Calculated properties

We ran r²SCAN on T′-La2PdO4 (space group I4/mmm) and found that its unit cell volume (Z = 2) is 209.2 Å³.
When Hf3TaAl2C2 (space group P-6m2) is calculated with GGA-PBEsol, the unit cell volume (16 atoms) is 251.4 Å³.
When RhPd2Pt8 (space group C2/m) is calculated with r²SCAN, the unit cell volume is 332.6 Å³, the number of formula units Z is 2 and the volume per atom is 15.12 Å³.
We ran GGA-PBEsol on InGa2BN4 (space group R3m) and found that its unit cell volume (hexagonal axes, 24 atoms) is 263.1 Å³ and its volume per atom is 10.96 Å³.
We ran r²SCAN on YCd2 (space group P4/nmm) and found that its unit cell volume is 285.1 Å³ and its number of atoms in the cell is 12.
When V3Ru4Ge (space group Pmmm) is calculated with r²SCAN, the unit cell volume (8 atoms) is 107.3 Å³.
We ran PET-OMat-S (machine-learned potential) on Ga5Sb3Te3 (space group Pmm2) and found that its unit cell volume is 349.5 Å³ and its number of atoms in the cell is 11.
When MgSc2O4 (space group Cmce) is calculated with vdW-DF2, the unit cell volume (28 atoms) is 350.5 Å³.
We ran HSEsol on NiCuAl2 (space group I-4m2) and found that its unit cell volume (Z = 2) is 98.04 Å³.
When β-ZrMo2O8 is calculated with r2SCAN+rVV10, the unit cell volume is 566.8 Å³ and the number of formula units Z is 4.
We ran r²SCAN on Ba3PaPu2O9 (space group C2/m) and found that its unit cell volume is 519.9 Å³ and its number of formula units Z is 2.
When B20 ReSi is calculated with HSEsol, the unit cell volume (8 atoms) is 105.9 Å³.